First-principles data

GGA-PBEsol run on Ga4Ir3Ru [Im-3m] finished: coefficient of linear expansion at 300 K averaged over the three principal axes = 9.449 ppm/°C, Grüneisen coefficient at a temperature of 300 K = 2.400, Cp(300 K) = 193.84 J/(mol K), third-law entropy at 298.15 K = 269.76 J/(mol K)
r2SCAN, harmonic, at constant volume run on Al2Cr3O12 [R-3] finished: Cv (r2SCAN, harmonic, T = 298 K) = 289 J/(mol K)
PBEsol+DMFT run on Cr2W, (001)-oriented film, thickness ≈ 13 Å, Mn substituted for the outermost Cr finished: electronic heat capacity coefficient = 9.357 mJ/(mol K²)
r2SCAN+rVV10 run on VPtTe4 [C2/m] finished: E above hull = 101 meV per atom, E_coh per atom = 3.90 eV atom⁻¹, D(EF) = 0.38 per eV per atom, unenhanced Sommerfeld coefficient γ = 5.46 mJ/(mol K²), density = 7.78 g/cm3, ΔEf with SOC = -0.379 eV atom⁻¹